Co13Pt3 in #187 was studied in DFT-r2SCAN, where its centroid of the Co-projected phonon DOS equals 186 cm-1 and its centroid of the Pt-projected phonon DOS equals 124 cm-1. Within DFT-r2SCAN, EuO4Sb in #14 is found to have a centroid of the Eu-projected phonon DOS of 138 cm-1, a centroid of the Sb-projected phonon DOS of 240 cm-1 and a centroid of the O-projected phonon DOS of 439 cm-1. Within DFT-r2SCAN, Na3NpO4 in Fmmm is found to have a centroid of the Na-projected phonon DOS of 207 cm-1, a centroid of the Np-projected phonon DOS of 147 cm-1 and a centroid of the O-projected phonon DOS of 364 cm-1. Within DFT-r2SCAN, orthorhombic K2O4S is found to have a centroid of the K-projected phonon DOS of 127 cm-1, a centroid of the S-projected phonon DOS of 676 cm-1 and a centroid of the O-projected phonon DOS of 478 cm-1. As2CoO4 in #84 was studied in r²SCAN+U, where its centroid of the Co-projected phonon DOS equals 215 cm-1, its centroid of the As-projected phonon DOS equals 226 cm-1 and its centroid of the O-projected phonon DOS equals 428 cm-1. Within DFT-r2SCAN, MoSi2-type Ti2Zn in #139 is found to have a centroid of the Ti-projected phonon DOS of 209 cm-1 and a centroid of the Zn-projected phonon DOS of 142 cm-1. Ag2GaInSe2Te2 in #5 was studied in r²SCAN+rVV10, where its centroid of the Ag-projected phonon DOS equals 75 cm-1, its centroid of the In-projected phonon DOS equals 119 cm-1, its centroid of the Ga-projected phonon DOS equals 166 cm-1, its centroid of the Te-projected phonon DOS equals 114 cm-1 and its centroid of the Se-projected phonon DOS equals 145 cm-1. KNdSiS4 in P21 was studied in r²SCAN+rVV10, where its centroid of the K-projected phonon DOS equals 101 cm-1, its centroid of the Nd-projected phonon DOS equals 107 cm-1, its centroid of the Si-projected phonon DOS equals 403 cm-1 and its centroid of the S-projected phonon DOS equals 240 cm-1. Within DFT-r2SCAN, C2InKO6 in #148 is found to have a centroid of the K-projected phonon DOS of 134 cm-1, a centroid of the In-projected phonon DOS of 164 cm-1, a centroid of the C-projected phonon DOS of 1007 cm-1 and a centroid of the O-projected phonon DOS of 512 cm-1. Within DFT-r2SCAN, CuO6Pt2Rh in #65 is found to have a centroid of the Cu-projected phonon DOS of 155 cm-1, a centroid of the Pt-projected phonon DOS of 198 cm-1, a centroid of the Rh-projected phonon DOS of 225 cm-1 and a centroid of the O-projected phonon DOS of 500 cm-1. Within DFT-r2SCAN, BaRu2O6 in P-31m is found to have a centroid of the Ba-projected phonon DOS of 88 cm-1, a centroid of the Ru-projected phonon DOS of 254 cm-1 and a centroid of the O-projected phonon DOS of 427 cm-1. MoPt2-type Pt2W was studied in DFT-r2SCAN, where its centroid of the W-projected phonon DOS equals 132 cm-1 and its centroid of the Pt-projected phonon DOS equals 134 cm-1. Fe12O13 in P1 was studied in r²SCAN+U, where its centroid of the Fe-projected phonon DOS equals 204 cm-1 and its centroid of the O-projected phonon DOS equals 389 cm-1. Within DFT-r2SCAN, AlS7TiY3 in #173 is found to have a first moment of the normalized phonon density of states of 221 cm-1, a Debye characteristic temperature from the first moment of the phonon spectrum of 424 K, a largest gap in the phonon spectrum of 68 cm-1, an energy of zero-point lattice vibrations of 41.1 meV per atom and a constant-volume specific heat (Cv, 298 K) of 0.474 J/g·K. O8Sn3Sr2 in #186 was studied in DFT-r2SCAN, where its centroid of the Sr-projected phonon DOS equals 148 cm-1, its centroid of the Sn-projected phonon DOS equals 202 cm-1 and its centroid of the O-projected phonon DOS equals 425 cm-1. Within r²SCAN+rVV10, Cl9Cs3Nb2 in #194 is found to have a centroid of the Cs-projected phonon DOS of 57 cm-1, a centroid of the Nb-projected phonon DOS of 199 cm-1 and a centroid of the Cl-projected phonon DOS of 172 cm-1.